Computed values

BN (F-43m), In migration by the vacancy mechanism, zinc-blende, on B's site, paired with a vacancy of B, charge -3 by DFT-r2SCAN -> migration barrier (in all three dimensions) 3.45 eV, top of the highest hop in which the guest moves 0.07 eV
rhombohedral B6 Co12 Gd1 (#166) by DFT-r2SCAN -> net moment 0.1 μB per atom [expt.: saturation moment per atom 0.0789 μB (SrNi12B6 type, 77 K)]
AgBi2Se3Cl (P21/m) by r2SCAN+rVV10 -> isochoric specific heat at 298 K 0.213 J/(g K)
NiSi2 on Si(001), with segregated Zn by DFT-r2SCAN -> interface energy 0.49 J/m²